First-principles data

Q: What does r2SCAN+rVV10 give for NaHg<sub>2</sub>OsO<sub>4</sub> in I-4m2?
A: The cell volume V (Z = 2) is 358.6 Å³.

Q: What does r²SCAN give for Tl<sub>3</sub>Cu<sub>2</sub>ZnF<sub>9</sub> in P-3m1?
A: The volume of the unit cell is 206.8 Å³ and the number of atoms in the cell is 15.

Q: What does r2SCAN+rVV10 give for Zr<sub>3</sub>Pd<sub>3</sub>CdAs<sub>2</sub> in Imm2?
A: The volume of the unit cell (18 atoms) is 354.2 Å³.

Task: estimate the HSEsol result for Sn<sub>2</sub>O<sub>3</sub> in P2<sub>1</sub>/c.
Answer: unit cell volume 293.0 Å³ and number of formula units Z 4

Q: What does HSE06+D3 give for Hf<sub>4</sub>ZrSe<sub>10</sub> in C2/m?
A: The volume of the conventional unit cell is 767.3 Å³ and the number of atoms in the cell is 30.

Q: What does HSE06+D3 give for β-InSe?
A: The volume of the unit cell (8 atoms) is 242.2 Å³ and the volume per atom is 30.27 Å³.

Task: estimate the rev-vdW-DF2 result for TiPtS<sub>4</sub> in P2/m.
Answer: volume of the unit cell (Z = 1) 113.4 Å³

Task: estimate the r2SCAN+rVV10 result for IrOsSbTeS2 in P21.
Answer: volume of the unit cell 220.9 Å³, number of formula units Z 2 and volume per atom 18.41 Å³